First-principles data

BiGaIr2Nb2 in I-42d, on the lattice of Nb2Co2GaBi by HSE06 => elastic stiffness c33 455.4 GPa, elastic stiffness c44 102.5 GPa, Poisson's ratio (Voigt–Reuss–Hill average) 0.375, polycrystalline longitudinal sound velocity 5.778 km/s, transverse wave speed cT in a polycrystalline solid 2.586 km/s, Debye temperature ΘD from the average sound velocity 340.2 K
Au5Ag4 in I4/mmm by r2SCAN => 4d-projected electron count per Ag site in the occupied bands 9.9, EF-referenced center of mass of the occupied Ag 4d partial DOS -4.67 eV, 5d-projected electron count per Au site in the occupied bands 9.8, EF-referenced center of mass of the occupied Au 5d partial DOS -4.29 eV
Hg3Sn2Se2Te3 in R3m by PBEsol => E_form -0.19 eV per atom
YbHfP2 in R-3m by r2SCAN => free-carrier plasma frequency 2.16 eV, rms electron group velocity at EF 3.15 ×10⁵ m/s, bulk resistivity × electron mean free path 35.0 ×10⁻¹⁶ Ω m², minimum plasma frequency 2.13 eV, maximum plasma frequency 2.23 eV, ρλ along the most favorable axis 33.5 ×10⁻¹⁶ Ω m²
AlY4Se3 in Pm-3m by r2SCAN => Vzz at the Al nucleus 0.00 ×10²¹ V/m², Vzz at the Se nucleus 4.49 ×10²¹ V/m², asymmetry parameter of the electric field gradient at Se 0.00
zincblende MgS by r2SCAN with the gap of HSE06, with independent particles => maximum principal long-wavelength index of refraction 1.97, WDD single-effective-oscillator energy Eo 7.9 eV
Ga2Al3O8 in C2/m, -1% biaxial strain in the (010) plane by SevenNet-0 (machine-learned potential) => lowest zone-center optical phonon frequency (negative if imaginary) 142.8 cm^-1
Mn2BrF3 in P-3m1 by r2SCAN+U+rVV10 => ΔE_hull 92 meV per atom, ρ_calc 3.82 g cm⁻³
C4N6 in Cmce, at 6 GPa by r2SCAN+D3(BJ) => maximum first-shell C–neighbour separation r_max 1.414 Å, relative volume variation -21.12 %
La6RhZn2 in P-62m by r2SCAN => magnetic polarization J 0.015 T, spin polarisation at the Fermi level -14 %
ordered AgBSe0.5S1.5 in C2, H interstitial (H(i)) by HSE06 => ε(+/−) − Ev 1.08 eV, Ec − ε(+/−) 1.66 eV
ordered CdSe0.5S0.5 in R3m by r2SCAN => bulk modulus B 56 GPa
ordered Ni3Sn0.5Ge0.5 in P-6m2 by r2SCAN => spectral width of the indefinite-permittivity range 0.00 eV, absorptive part ε2 of the interband dielectric function averaged from 800 to 2500 nm 43
Pt2IrRh4Fe in P2/m, 193Ir nuclear gamma resonance (NGR) spectrum by r2SCAN => Ir isomer shift relative to Ir metal 0.71 mm/s
monoclinic Sr2SiO4, Fe dopant on a Sr site (Fe(Sr)), site 4e at 0.31 0.16 0.08 by HSE06 => ε(2+/+) − Ev 0.34 eV, Ec − ε(2+/+) 6.00 eV, ε(+/0) − Ev 1.75 eV, Ec − ε(+/0) 4.59 eV, ε(0/−) − Ev 4.45 eV, Ec − ε(0/−) 1.89 eV
BiSb3P4Te4 in P1 by HSE06+D3(BJ) => calculated band gap 0.55 eV